First-principles data

r2SCAN gives Co₅TiSc₂B₂ (No. 127) an E_f of -0.47 eV atom⁻¹.
PBEsol gives LaRa₂PO₆ (No. 225) (remark: without LO-TO splitting) a highest phonon wavenumber at q = 0 (without LO–TO splitting) of 726 cm⁻¹.
r2SCAN predicts that Ni₁₂PrB₆ (No. 36) has a volume per atom of 10.1 Å³/atom.
PET-OMat-S (machine-learned potential) gives CrCo4Ga3 (P4/mmm) a C44 of 108.2 GPa, a Voigt-Reuss-Hill Poisson ratio ν_VRH of 0.313, an aggregate compressional wave velocity VP of 5.660 km s⁻¹, an aggregate shear-wave velocity VS of 2.951 km s⁻¹ and a ΘD (elastic) of 430.6 K.
r2SCAN shifted to the HSE06 gap gives CaSiF6 (R-3) a zero-frequency electronic refractive index of 1.36, a clamped-ion dielectric permittivity ε(∞) of 1.86, an index of refraction at 589 nm of 1.37, a birefringence in the long-wavelength limit of 0.001, a refractive-index anisotropy at 589 nm of 0.001 and a Vd of 130.
r2SCAN shifted to the HSE06 gap predicts that SnCdMgF₆ (No. 149) has a photon energy hν at the 1 per micron onset of direct absorption of 4.68 eV, a computed offset of the absorption onset above the band gap of 0.26 eV, a photon energy hν at the 10 per micron onset of direct absorption of 5.06 eV, a direct-transition absorption coefficient α(589 nm) of 0.00 per μm and an ideal solar cell efficiency η (thickness L = 0.5 μm, direct absorption) of 0.0 %.
r2SCAN+rVV10 predicts that I4/mmm MoSi2(001) on Cmce Ba5Sb4(001) (remark: this method failed a lab check: work of separation) has a work of separation of 1.12 J/m^2.
LDA gives a neutral Ge vacancy (site 1 of 3) in PbGe4O9 (C2) (28-atom cell, from the pure elements) (remark: doubtful: it includes the strain energy of another functional's geometry) a formation enthalpy of 11.60 eV.
r2SCAN predicts that MnCuAuGa (F-43m) has a magnetisation μ0M of 0.81 T and a spin polarization P at the Fermi energy of -21 %.
r2SCAN + spin-orbit coupling gives PaPdLiTe₃ (No. 11) an energy separation of the spin-split valence bands of 0.00 meV, a valence-band spin-splitting constant of 0.00 eV Å, a spin-orbit-induced spin splitting in the conduction band of 0.00 meV and a k-linear conduction-band spin-splitting coefficient of 0.00 eV Å.
HSE06 gives Zr2Pt2SnSi (R3m) a volume per atom of 20.1 Å³/atom.
PBEsol+DMFT at 600 K with a fixed double counting, paramagnetic predicts that Fe₁₀Mo₂Tb (No. 71) (double counting: fixed, kelvin: 600) (remark: 4f levels left out; 4f moments left out) has a charge gap of the paramagnetic DMFT solution of 0.0 eV, a DFT+DMFT mass enhancement factor of 2.50, a DMFT electronic specific heat coefficient per formula unit of 157.8 mJ/(mol K²), a largest dynamically screened local magnetic moment along a single axis in the paramagnetic phase (DMFT) of 1.40 μB and a maximum root-mean-square z component of the instantaneous local moment in DMFT of 2.24 μB.
r2SCAN + spin-orbit coupling gives Mn₄ZrAs₂ (No. 136) an orbital contribution to the Zr magnetic moment with spins oriented along the a axis of 0.000 μB.
r2SCAN gives Pt₂Ta (No. 63) a vibrational free energy F_vib at T = 50 K of 20 meV atom⁻¹, a vibrational free energy F_vib at T = 100 K of 14 meV atom⁻¹, a vibrational free energy F_vib at T = 200 K of -12 meV atom⁻¹, a vibrational free energy F_vib at T = 298 K of -50 meV atom⁻¹, a vibrational free energy F_vib at T = 600 K of -210 meV atom⁻¹ and a vibrational free energy F_vib at T = 1000 K of -482 meV atom⁻¹.
r2SCAN+rVV10 predicts that Cs2Cd3I8 (Cm) has an electric field gradient Vzz at Cs of 5.72 ×10²¹ V/m², a Cs quadrupolar asymmetry parameter ηQ of 0.28, an unsigned quadrupole coupling constant (QCC) of Cs of 0.475 MHz and a highest pure quadrupole resonance frequency of cesium of 0.101 MHz.
r2SCAN predicts that BiLuBa₂O₆ (No. 148) has a mean on-site force constant Φii of Ba of 88 N/m, a mean on-site force constant Φii of Lu of 255 N/m, a mean on-site force constant Φii of Bi of 490 N/m and a mean on-site force constant Φii of O of 147 N/m.
r2SCAN+rVV10 predicts that TaMo2Te4Se2 (R3m) has a tellurium 5p band centre (filled states only, Fermi level at zero) of -2.97 eV, a per-atom electron population of the occupied Se(4p) states of 4.4 and a selenium 4p band centre (filled states only, Fermi level at zero) of -3.24 eV.
optPBE-vdW predicts that ZnAu₂Sr (No. 166) has a bulk modulus B of 54 GPa.
r2SCAN+rVV10 gives UPa₂Rb₂Se₆ (No. 12) a computed bandgap energy of 0.00 eV.
r2SCAN+rVV10 gives ordered BaHf₀.₅Ti₀.₅O₃ (No. 99) a bulk modulus B of 160 GPa.
r2SCAN+U predicts that Ti₄La₅O₁₅ (No. 14) has a hole mass along the a-axis of 0.82 m0 and a mh* along b of 2.1 m0.
r2SCAN+rVV10 predicts that KSb₅S₈ (No. 7) has an energy above the hull (EAH) of 0.0 meV atom⁻¹, an atomization energy per atom of 3.31 eV atom⁻¹, a D_calc of 4.15 g/cc and a ΔEf with SOC of -0.480 eV atom⁻¹.
HISS predicts that hexagonal Pd2Ge (P-62m) (+2% biaxial strain in the (0001) plane) has a volume per atom of 14.8 Å³/atom.
r2SCAN gives a (101̄3) slab of RhY₂As₂ (No. 194) a WF of 3.76 eV.